Calculated properties

Formula, Symmetry, Case, Functional, Remark, Result
gallium arsenide (GaAs), -, "V_Ga-mediated Fe_Ga diffusion, -3 charge state, unpaired electrons: 5", r²SCAN, -, E_mig for 3D diffusion 1.92 eV; energy of the highest-lying transition state in which the impurity atom moves 1.08 eV
ordered zincblende SiGe, -, "La_i diffusion, +3 charge state", RPA+ on HSE06's orbitals, "In r2SCAN, at the highest saddle, a mostly empty level lies below the host's valence edge, so the defect may not quite hold this charge there; At the highest saddle the closed shell isn't the lowest electronic state; The program warned of gap_may_close", barrier to long-range migration in 3D 1.27 eV
ordered ferroelectric HZO, -, "Ag_i diffusion, +1 charge state", RPA+ on HSE06's orbitals, this method missed its lab check, E_mig for diffusion along [1 0 0] 1.26 eV
rhombohedral yttrium oxyfluoride, R-3m, "Ni_i diffusion, +2 charge state, unpaired electrons: 2", r²SCAN, "In r2SCAN the search met a form with two or more host atoms on other elements' sites, 2.5 eV under the path's top", 2D migration barrier in the (0 0 1) plane 2.97 eV; upper limit of the migration energy for three-dimensional diffusion 3.31 eV
orthorhombic perovskite calcium zirconate, -, "O vacancy migration, ion charge: -2, path: the easiest", r²SCAN on a learned potential's paths, -, activation energy for migration 0.55 eV
zincblende boron arsenide, -, "Na_i diffusion, +1 charge state", RPA+ on r²SCAN's orbitals, this method missed its lab check, barrier to long-range migration in 3D 1.99 eV
rutile germanium dioxide, -, "Ag_i diffusion, +1 charge state", r²SCAN, this method missed its lab check, E_mig for diffusion along [0 0 1] 0.16 eV
Rh7Bi4S4, C2/m, "S_i diffusion, path: the easiest", r²SCAN on a learned potential's paths, -, activation energy for migration 0.66 eV
3C-silicon carbide, F-43m, "Hf_i diffusion, +4 charge state", r²SCAN, -, E_mig for 3D diffusion 2.61 eV
silicon (Si), -, "Ga_i diffusion, +1 charge state", HSE, -, E_mig for 3D diffusion 1.38 eV
fluorite-type calcium fluoride, -, "Cu_i diffusion, +2 charge state, unpaired electrons: 1", RPA+ on HSE06's orbitals, "r2SCAN's value in the smaller cell, where this and the later corrections are taken, differs from the larger cell's by 0.23 eV; this method missed its lab check", barrier to long-range migration in 3D 2.16 eV
magnesium oxide (MgO), -, "Co_i diffusion, neutral, unpaired electrons: 1", RPA+ on r²SCAN's orbitals, this method missed its lab check, barrier to long-range migration in 3D 0.11 eV
CsCl, -, "Cs migration by the vacancy mechanism, CsCl-type, charge -1", HSE, not checked against measurements, single-hop diffusion barrier at the shortest hop distance of 4.14 Å 0.33 eV
hexagonal lanthanum oxide, -, "V_La-mediated Al_La diffusion, -3 charge state", RPA+ on r²SCAN's orbitals, "The lowest form's or the saddle's largest moves, in the smaller cell and then in HSE06, add up to over 0.8 Å, so HSE06's value is less sure; this method missed its lab check", migration energy barrier Em within the (0 0 1) plane 1.61 eV
RbCaFe4As4, P4/mmm, "Ca vacancy migration, path: the easiest", r²SCAN on a learned potential's paths, -, activation energy for migration 0.81 eV
Cu4CdZnSn2S8, P-42m, "Cu migration by the interstitial mechanism, charge: 1, path: the easiest", r²SCAN on a learned potential's paths, -, activation energy for migration 0.16 eV
zircon-type hafnium silicate, I41/amd, "F_i diffusion, +1 charge state", HSE, -, migration barrier height along [1 0 0] 2.27 eV
bulk 2H-tungsten diselenide, P63/mmc, "Al_i diffusion, +1 charge state", r²SCAN, -, 2D migration barrier in the (0 0 1) plane 1.30 eV; upper limit of the migration energy for three-dimensional diffusion 3.47 eV
hexagonal boron nitride, -, "K_i diffusion, +1 charge state", RPA+ on r²SCAN's orbitals, this method missed its lab check, migration energy barrier Em within the (0 0 1) plane 0.14 eV
Sr2IrPd3Sn4, P-4m2, "Sr vacancy migration, path: the easiest", r²SCAN on a learned potential's paths, -, activation energy for migration 2.54 eV
tetragonal strontium titanate, I4/mcm, "Cl_i diffusion, +1 charge state", r²SCAN, -, E_mig for 3D diffusion 1.47 eV
SnO2, -, "Li migration by the interstitial mechanism, rutile, charge +1", HSE, this method missed its lab check, E_mig for diffusion along [0 0 1] 0.15 eV
zinc selenide (ZnSe), -, "Ar_i diffusion, neutral", HSE, this method missed its lab check, barrier to long-range migration in 3D 0.54 eV
germanium (Ge), -, "Pd_i diffusion, neutral", HSE, -, barrier to long-range migration in 3D 0.04 eV
ordered crystalline IGZO, P2/m, "N_i diffusion, +3 charge state", r²SCAN, -, migration barrier height along [0 1 0] 0.98 eV; diffusion barrier in the (0 0 1) plane (upper limit) 1.35 eV; upper limit of the migration energy for three-dimensional diffusion 1.95 eV
zinc oxide (ZnO), -, "V_Zn-mediated Na_Zn diffusion, -3 charge state", r²SCAN, "The guest and the vacancy have formal charges of one sign, so they may repel, and be kept together only by the definition; this method missed its lab check", migration energy barrier Em within the (0 0 1) plane 1.18 eV
zinc telluride (ZnTe), -, "N_i diffusion, neutral, unpaired electrons: 1", RPA+ on r²SCAN's orbitals, "The search reached its limit of time before it had tried every likely hop, so a lower path is likelier than usual; this method missed its lab check", barrier to long-range migration in 3D 0.81 eV